Q: What does r2SCAN + SOC give for p-type conduction in orthorhombic InAsS3 (Cmc2_1, no. 36) (remark: The undoped crystal's own electrons and holes change the coefficient by 10 μV/K or more up to 10¹⁸ per cm³ at 900 K, and the second set's often at heavier doping and lower temperature too. Those values hang on the gap, and on giving electrons and holes the same relaxation time. r2SCAN usually makes a gap too narrow. HSE06 gives these bands a gap of 1.48 eV)?
A: The Seebeck coefficient at 900 K (doping 1e+18 per cm³) is 659 μV/K, the Seebeck coefficient at 900 K (doping 1e+19 per cm³) is 522 μV/K, the Seebeck coefficient at 900 K (doping 1e+20 per cm³) is 326 μV/K and the Seebeck coefficient at 900 K (doping 1e+21 per cm³) is 136 μV/K.

Task: estimate the PBEsol result for rhombohedral SrRuCdH6 (R3m, no. 160).
Answer: calculated band gap 2.30 eV